DFT results

formula & space group & case & method & remark & result \\
\hline
MoAlSi & P3212 & - & r2SCAN meta-GGA & - & V/N 14.2 Å^3/atom \\
LiHgPS$_{4}$ & I$\bar{4}$, tetragonal & - & r2SCAN meta-GGA & - & S-site V$_{zz}$ 17.6 ×10²¹ V/m²; S quadrupolar asymmetry parameter η$_{Q}$ 0.65; S NQCC (absolute value) 29.6 MHz; maximum sulfur nuclear quadrupole resonance (NQR) frequency 15.8 MHz \\
MgSb$_{2}$ & Immm, orthorhombic & - & r²SCAN+rVV10 & - & average partial charge on magnesium by Bader partitioning 1.53 e; average partial charge on antimony by Bader partitioning -0.77 e \\
NbV$_{4}$W$_{5}$ (110) & P4/mmm, tetragonal & 8.7-Å-thick slab & DFT-LDA & doubtful: it includes the strain energy of another functional's geometry & surface energy σ 3.39 J/m² \\